DFT results

At the PBEsol level, Mg3Y2CuAu (Amm2, orthorhombic) shows a volume of the conventional unit cell (14 atoms) of 317.3 Å³ and a volume per atom of 22.66 Å³.
According to BEEF-vdW, MgTl2Te4 (R-3m, rhombohedral) has a cell volume V (hexagonal axes, 21 atoms) of 801.2 Å³.
At the r²SCAN level, PuTl3 (Pm-3m, cubic) shows a unit cell volume (4 atoms) of 108.6 Å³.
According to PET-OMAD-S (machine-learned potential), YB (P2_1/m, monoclinic) has a conventional cell volume of 70.66 Å³, a number of formula units Z of 2 and a volume per atom of 17.67 Å³.